Sr4SnO6 in R-3c by r²SCAN -> ΔEf -2.74 eV atom⁻¹
α′-gallium(III) sulfide in #9 by r2SCAN+rVV10 -> ΔEf -0.82 eV atom⁻¹; vs measured: formation enthalpy = -516.3 kJ/mol (298 K)
Hg4 Mg1 Se4 Te2 Zn1 in #21 by PET-MAD-S 1.6 (machine-learned potential) -> ΔEf -0.52 eV atom⁻¹
Ba2HgGe in Fm-3m by r²SCAN -> ΔEf -0.64 eV atom⁻¹
TiTa2Te6 in C2/m by r2SCAN+rVV10 -> ΔEf -0.53 eV atom⁻¹
Nd3 Ni2 O14 Sb3 in #5 by r2SCAN+U -> ΔEf -2.40 eV atom⁻¹
BiScSe in Pnma by r²SCAN -> ΔEf -1.13 eV atom⁻¹
YInW2N6 in P31m by r²SCAN -> ΔEf -0.43 eV atom⁻¹